Simulation summary

| Crystal | Symmetry | Method | Remark | Largest atom-resolved magnetic moment [μB] | Magnetization [T] | Modulus of the electron spin polarization P(EF) [%] | Ferromagnetic stabilization energy relative to the lowest competing magnetic order [meV per magnetic atom] |
|---|---|---|---|---|---|---|---|
| TiFe2GaC2 | P63/mmc, no. 194 | r2SCAN | - | 1.44 | 0.00 | 0.00 | -102.8 |
| InTi2Se4 | Fd-3m | r2SCAN | the magnetic order is undecided | 1.11 | 0.19 | 72 | 0.0 |